Simulation summary

We ran HSE06 on the O–vacancy complex (O_N–Va_Ga) in wurtzite GaN [P6₃mc] and found that its binding energy (positive if they attract) (Fermi level at the valence band's top) is 0.45 eV, its binding energy (positive if they attract) (Fermi level at mid-gap) is 1.92 eV, its binding energy (positive if they attract) (Fermi level at the conduction band's bottom) is 2.52 eV and its binding energy (positive if they attract) (between neutral defects) is 3.52 eV. When Ba3MgPu2O9 [P-3m1] is calculated with r2SCAN, the hole mass (in the ab plane) is 8.1 m_e. When KGdCuO₃ [C2/m] is calculated with r2SCAN+U, the energy above hull is 0.0 meV/atom and the density is 5.92 g/cm³. We ran r2SCAN+rVV10 on Au(100) [Fm-3m] grown on ZrRu(100) [Pm-3m] and found that its work of separation is 3.85 J/m², its shortest distance across is 2.76 Å and its contact potential is 0.969 eV. When TiMo₂Ga [Ama2] is calculated with r2SCAN, the unscreened plasma energy of free electrons is 3.05 eV, the least unscreened plasma energy over polarisations is 2.80 eV, the lowest plasmon is 20.47 eV, the sunlight absorbed by an opaque piece is 39 %, the daylight through a 10 nm film is 16 % and the width of hyperbolic range is 0.00 eV. We ran r2SCAN shifted to the HSE06 gap on Ca₃Cr₂H₁₂ [P-3m1] and found that its onset of direct absorption at 1 per μm is 4.30 eV, its computed onset above band gap is 0.26 eV, its onset of direct absorption at 10 per μm is 4.61 eV, its direct absorption at 589 nm is 0.00 per μm and its efficiency of an ideal solar cell 0.5 μm thick by direct absorption is 0.0 %. We ran r2SCAN on Mo3AuN [Pm-3m] and found that its colour CIELAB (L*) is 83, its colour CIELAB (a*) is -4, its colour CIELAB (b*) is 4 and its colour CIELAB (C*) is 5. When ordered In₀.₅Ga₀.₅O [R-3m] is calculated with r2SCANh, the formation energy is -1.7 eV/atom. We ran r2SCAN on Sr₅Si₂N₆ [P2₁2₁2₁] and found that its shear modulus is 42 GPa and its Young's modulus is 107 GPa. We ran r2SCAN on FeV₂O₆ [P4₂nm] and found that its Neel temperature is 158 K, its mean field temperature is 240 K, its Curie Weiss temperature is -27 K, its magnon bandwidth is 143 meV and its fastest magnon speed is 7.9 km/s. We ran r2SCAN on ordered ZnGeAs₀.₅P₁.₅ [C2] and found that its elastic constant (C11) is 150 GPa, its elastic constant (C12) is 56.7 GPa, its elastic constant (C13) is 36.5 GPa, its elastic constant (C22) is 129 GPa, its elastic constant (C23) is 56.0 GPa and its elastic constant (C33) is 149 GPa. We ran r2SCAN on Ti₃MoCuNi [I4/mmm] (under biaxial strain of -1% in the (110) plane) and found that its volume is 14 Å³/atom.